First-principles data

We ran r2SCAN meta-GGA on HfNi2B4 in Immm and found that its magnitude of CQ(Ni) is 10.7 MHz and its highest zero-field quadrupole resonance frequency of the Ni nuclei is 5.77 MHz.

When Zn2Rh3Mg3B in P-62m is calculated with r2SCAN meta-GGA, the magnitude of CQ(B) is 0.141 MHz and the highest zero-field quadrupole resonance frequency of the B nuclei is 0.071 MHz.

When Th2B2C3 in Pnnm is calculated with r2SCAN meta-GGA, the magnitude of CQ(B) is 1.68 MHz and the highest zero-field quadrupole resonance frequency of the B nuclei is 0.961 MHz.

We ran r2SCAN meta-GGA on WNb2Zr in P4/mmm and found that its magnitude of CQ(Nb) is 18.5 MHz, its highest zero-field quadrupole resonance frequency of the Nb nuclei is 3.09 MHz, its Vzz(W) is 2.42 ×10²¹ V/m² and its EFG asymmetry (W) is 0.00.